## Sc2InN3 [P-3m1]
SevenNet-0 (machine-learned potential) results
unit cell volume: 71.25 Å³
number of atoms in the cell: 6
volume per atom: 11.88 Å³

## AlInS2 [R3m]
TPSSh results
conventional cell volume (hexagonal axes): 240.0 Å³
number of atoms in the cell: 12

## As4HfNi3PdTi2 [Pm]
MS-B86bl results
cell volume V (11 atoms): 169.9 Å³

## Ca2InScSe4 [Cmmm]
r2SCAN+rVV10 results
conventional cell volume (Z = 2): 409.3 Å³
volume per atom: 25.58 Å³

## CsNa2RbS2 [P4mm]
vdW-DF2 results
volume of the conventional unit cell: 183.5 Å³
number of formula units Z: 1

## SnBr2 [Fm-3m]
vdW-DF-cx results
unit cell volume: 374.3 Å³
number of formula units Z: 4

## hafnium trisulfide [P2_1/m]
LDA+U results
volume of the unit cell (Z = 2): 153.9 Å³

## gallium vanadate [F-43m]
PBEsol results
unit cell volume: 534.4 Å³
number of atoms in the cell: 24

## C3N6Y2 [R-3c]
MACE-MPA-0 (machine-learned potential) results
unit cell volume (hexagonal axes): 1075 Å³
number of formula units Z: 6

## Cu2H4NaRb [F-43m]
r2SCAN-L results
unit cell volume: 429.1 Å³
number of formula units Z: 4
volume per atom: 13.41 Å³

## SnTaSe4 [P-3m1]
PBE+D3(BJ) results
unit cell volume (Z = 2): 274.1 Å³

## S3ScSi [R-3]
rev-vdW-DF2 results
cell volume V (hexagonal axes): 631.6 Å³
number of atoms in the cell: 30

## Al3Be17Co4 [R3m]
r2SCAN results
unit cell volume (hexagonal axes, Z = 3): 639.4 Å³

## As4BeCdGe2 [I-42m]
r2SCAN results
unit-cell volume: 357.2 Å³
number of atoms in the cell: 16

## LiSr4B3N6 [Im-3m]
HSE06 results
conventional cell volume: 412.2 Å³
number of formula units Z: 2

## AlInN4Sc2 [I-4m2]
PBE results
unit-cell volume: 180.0 Å³
number of atoms in the cell: 16